DFT results

## Ta2Ru2SbAs (Pm, monoclinic)
r2SCAN meta-GGA results
K/G: 2.63
longitudinal elastic wave velocity (v_l): 5.11 km s⁻¹
v_t: 2.57 km s⁻¹
mean acoustic wave velocity: 2.88 km s⁻¹
T_D: 324 K
minimum phonon thermal conductivity: 0.82 W/m·K

## YMoN2 (Pnma, orthorhombic)
r2SCAN meta-GGA results
remark: metallic, and in good metals electrons carry most of the heat
K/G: 1.52
longitudinal elastic wave velocity (v_l): 7.57 km s⁻¹
v_t: 4.48 km s⁻¹
mean acoustic wave velocity: 4.96 km s⁻¹
T_D: 646 K
minimum phonon thermal conductivity: 1.8 W/m·K

## LaYIr2Al (Imm2, orthorhombic)
r2SCAN meta-GGA results
remark: metallic, and in good metals electrons carry most of the heat
K/G: 3.17
longitudinal elastic wave velocity (v_l): 4.06 km s⁻¹
v_t: 1.91 km s⁻¹
mean acoustic wave velocity: 2.15 km s⁻¹
T_D: 231 K
minimum phonon thermal conductivity: 0.57 W/m·K

## ordered YTe0.5Se0.5 (P6_3/mmc, hexagonal)
r2SCAN+rVV10 results
remark: metallic, and in good metals electrons carry most of the heat
K/G: 1.89
longitudinal elastic wave velocity (v_l): 4.66 km s⁻¹
v_t: 2.60 km s⁻¹
mean acoustic wave velocity: 2.89 km s⁻¹
T_D: 290 K
minimum phonon thermal conductivity: 0.62 W/m·K